r2SCAN+rVV10 run on C16H22N2 in P-1 finished: electron effective mass = 5.00 electron masses
r2SCAN meta-GGA run on Na2Li2HfO4 in C2/m finished: electron effective mass = 0.59 electron masses
r2SCAN meta-GGA run on Hf3La4O12 in P-1 finished: electron effective mass = 1.30 electron masses
r2SCAN+U run on RbMnC2O6 in P-1 finished: electron effective mass = 15.00 electron masses
DFT (PBEsol) run on Mg2SrAs2 in I4/mmm (remark: doubtful: the gap is so narrow that the bands may be inverted) finished: electron effective mass = 0.24 electron masses
r2SCAN+rVV10 run on CdSn2O2Br2 in C2/m finished: electron effective mass = 0.47 electron masses
r2SCAN meta-GGA run on Al2GeS in I-42d, at 6 GPa finished: electron effective mass = 0.29 electron masses
EV93 run on NaCaTlSn in F-43m (remark: doubtful: the gap is so narrow that the bands may be inverted) finished: electron effective mass = 0.13 electron masses
DFT-LDA run on PSe2S3F in P1 (remark: doubtful: it relaxed to a cell whose proportions differ from the given one's by over 8%) finished: electron effective mass = 0.95 electron masses
rVV10 run on HfSSe in C2/m finished: electron effective mass = 0.53 electron masses
r2SCAN meta-GGA run on NbYCa2O6 in Pc finished: electron effective mass = 3.60 electron masses
WC run on AlGa2P3 in Cm, at 4 GPa (remark: doubtful) finished: electron effective mass = 0.27 electron masses
r2SCAN+rVV10 run on NpNaKBr6 in P-31c finished: electron effective mass = 36.00 electron masses
r2SCAN+D3(BJ) run on HfS2O6 in P-3m1 finished: electron effective mass = 0.86 electron masses
r2SCAN meta-GGA run on PbBi2O6 in P-31m finished: electron effective mass = 0.39 electron masses
AM05 run on Mg3Pb4Se2Te5 in R3m finished: electron effective mass = 0.65 electron masses
r2SCAN+rVV10 run on Ba2YGaTe5 in Cmc21 finished: electron effective mass = 0.26 electron masses
r2SCAN meta-GGA run on Yb2SiS4 in P21/m finished: electron effective mass = 0.50 electron masses
r2SCAN+rVV10 run on C12H21BrO3 in P-1 finished: electron effective mass = 4.00 electron masses
DFT (PBEsol) run on KGeTaO5 in C2/c finished: electron effective mass = 0.64 electron masses
r2SCAN+rVV10 run on SnAs2Se4 in R-3m finished: electron effective mass = 0.19 electron masses
r2SCAN+rVV10 run on C5H8LiNO4 in P212121 finished: electron effective mass = 6.20 electron masses
DFT (PBEsol) run on Zn3Mg3S4Se2 in P3m1, -1% uniaxial strain parallel to [1-100] finished: electron effective mass = 0.18 electron masses
r2SCAN meta-GGA run on VCr2S4 in Cm finished: electron effective mass = 1.30 electron masses